Simulation summary

LaAl2Ge2 in P-3m1 by DFT-r2SCAN → shear modulus μ 38.8 GPa, elastic modulus (E) 99.0 GPa, Poisson's ratio 0.27, theoretical density 4.99 g/cm^3, bulk modulus B 72.7 GPa, universal anisotropic index 0.89
Y12ZrIn3 in P4/mmm by DFT-r2SCAN → shear modulus μ 29.0 GPa, elastic modulus (E) 72.4 GPa, Poisson's ratio 0.25, theoretical density 5.31 g/cm^3, bulk modulus B 48.1 GPa, universal anisotropic index 0.23
CsOH in Pnma by DFT-r2SCAN → shear modulus μ 11.0 GPa, elastic modulus (E) 28.3 GPa, Poisson's ratio 0.28, theoretical density 4.47 g/cm^3, bulk modulus B 21.7 GPa, universal anisotropic index 0.59
Ca5Au2Cd in I4/mcm by DFT-r2SCAN → shear modulus μ 16.1 GPa, elastic modulus (E) 41.9 GPa, Poisson's ratio 0.30, theoretical density 5.00 g/cm^3, bulk modulus B 34.8 GPa, universal anisotropic index 0.31